Computed values

SrNiSn3 in I4mm by r²SCAN → energy above hull (E_hull) 7 meV per atom, cohesion energy 3.69 eV/atom, N(EF) 0.34 per eV per atom, unrenormalised electronic heat capacity coefficient 4.05 mJ/(mol K²), D_calc 6.80 g/cm3, formation enthalpy with spin-orbit coupling -0.439 eV/atom
YIr2Ga2 in I4/mmm by r²SCAN → energy above hull (E_hull) 16 meV per atom, cohesion energy 5.61 eV/atom, N(EF) 0.38 per eV per atom, unrenormalised electronic heat capacity coefficient 4.50 mJ/(mol K²), D_calc 11.49 g/cm3, formation enthalpy with spin-orbit coupling -0.783 eV/atom
ZrNi₂ in Fd-3m, #227 by r²SCAN → energy above hull (E_hull) 56 meV per atom, cohesion energy 5.39 eV/atom, N(EF) 0.97 per eV per atom, unrenormalised electronic heat capacity coefficient 6.87 mJ/(mol K²), D_calc 8.39 g/cm3
Sr4Pd4Si3 in C2/c by r²SCAN → energy above hull (E_hull) 43 meV per atom, cohesion energy 4.15 eV/atom, N(EF) 0.40 per eV per atom, unrenormalised electronic heat capacity coefficient 10.2 mJ/(mol K²), D_calc 5.76 g/cm3
Y₈C₃NS₄ in R-3m, #166 by r²SCAN → energy above hull (E_hull) 0.0 meV per atom, cohesion energy 6.23 eV/atom, N(EF) 0.14 per eV per atom, unrenormalised electronic heat capacity coefficient 5.1 mJ/(mol K²), D_calc 4.95 g/cm3
Pd₂Cu₃Zn₃ in Pmmm, #47 by r²SCAN → energy above hull (E_hull) 32 meV per atom, cohesion energy 3.34 eV/atom, N(EF) 0.32 per eV per atom, unrenormalised electronic heat capacity coefficient 6.08 mJ/(mol K²), D_calc 9.56 g/cm3
Mn₂Pd₅Si in Pbam, #55 by r²SCAN → energy above hull (E_hull) 12 meV per atom, cohesion energy 4.52 eV/atom, N(EF) 0.22 per eV per atom, unrenormalised electronic heat capacity coefficient 4.16 mJ/(mol K²), D_calc 9.60 g/cm3
CsCl-type LuRh by r²SCAN → energy above hull (E_hull) 0.0 meV per atom, cohesion energy 5.90 eV/atom, N(EF) 0.32 per eV per atom, unrenormalised electronic heat capacity coefficient 1.52 mJ/(mol K²), D_calc 12.46 g/cm3
YbCu₂ in Imma, #74 by r²SCAN → energy above hull (E_hull) 0.0 meV per atom, cohesion energy 3.49 eV/atom, N(EF) 0.57 per eV per atom, unrenormalised electronic heat capacity coefficient 4.02 mJ/(mol K²), D_calc 9.57 g/cm3, formation enthalpy with spin-orbit coupling -0.235 eV/atom
Rh4Zn3Sn in R-3m by r²SCAN → energy above hull (E_hull) 0.0 meV per atom, cohesion energy 4.20 eV/atom, N(EF) 0.30 per eV per atom, unrenormalised electronic heat capacity coefficient 5.68 mJ/(mol K²), D_calc 10.69 g/cm3, formation enthalpy with spin-orbit coupling -0.521 eV/atom
Mg₆PdAu in I4/mmm, #139 by r²SCAN → energy above hull (E_hull) 70 meV per atom, cohesion energy 2.58 eV/atom, N(EF) 0.28 per eV per atom, unrenormalised electronic heat capacity coefficient 5.20 mJ/(mol K²), D_calc 4.85 g/cm3, formation enthalpy with spin-orbit coupling -0.359 eV/atom
Y₂Ir₄Ge₃Si in P-4m2, #115 by r²SCAN → energy above hull (E_hull) 29 meV per atom, cohesion energy 6.20 eV/atom, N(EF) 0.47 per eV per atom, unrenormalised electronic heat capacity coefficient 11.0 mJ/(mol K²), D_calc 11.35 g/cm3, formation enthalpy with spin-orbit coupling -0.885 eV/atom